Computed values

Si₃O₄NCl (Cm, No. 8) by DFT-r2SCAN → magnetic moment per formula unit 0.00 μB
CoPtO₄ (P2₁/c, No. 14) by DFT-r2SCAN → magnetic moment per formula unit 0.94 μB
K₅Na₂Mg₇H₈F₁₃ (P4̄m2, No. 115) by DFT-r2SCAN → magnetic moment per formula unit 0.00 μB
K₂LiCrBr₆ (P3̄m1, No. 164) by r²SCAN+rVV10 → magnetic moment per formula unit 0.00 μB
rhombohedral DyOF by DFT-HSE06 (remark: other calculations of this phase find no net moment) → magnetic moment per formula unit 5.00 μB
CuWO₃F₂ (Cc, No. 9) by DFT-r2SCAN → magnetic moment per formula unit 0.00 μB
BeSbHBO₄(OH) (P1, No. 1) by r²SCAN+rVV10 → magnetic moment per formula unit 0.00 μB
K₂MoRe₂As₃ (Amm2, No. 38) by DFT-PBE → magnetic moment per formula unit 0.00 μB
AlB2-type CrB₂ (P6/mmm, No. 191) by DFT-r2SCAN (remark: other calculations of this phase find no net moment) → magnetic moment per formula unit 2.01 μB
ScSI (Pmmn, No. 59) by r²SCAN+D3 → magnetic moment per formula unit 0.00 μB
Cr₅NiS₈ (P2/m, No. 10) by DFT-PBEsol → magnetic moment per formula unit 13.40 μB
AlV₂O₄ (Fd3̄m, No. 227) by DFT-r2SCAN → magnetic moment per formula unit 0.00 μB
BaMnCuAs2 (P4/nmm) by DFT-r2SCAN → magnetic moment per formula unit 0.00 μB
Cs2WO3S (P-3) by DFT-r2SCAN → magnetic moment per formula unit 0.00 μB
MgCr₂O₅ (Cmcm, No. 63) by AM05 (remark: another spin order may be lower) → magnetic moment per formula unit 4.00 μB
francisite (BiCu₃O₂(SeO₃)₂Cl) by r²SCAN+rVV10 (remark: the magnetic order is undecided) → magnetic moment per formula unit 3.0 μB